Simulation summary

crystal  functional  remark  result
Fm-3m MgO(100) on P-3m1 CaMg2As2(10-11)  r²SCAN+rVV10  -  work of separation 0.534 J/m²; shortest distance across 2.10 Å; interface dipole -0.902 eV
P-6m2 WC(11-20) on Pnma NdBO3(100)  r²SCAN+rVV10  this method failed a lab check: work of separation  work of separation 1.76 J/m²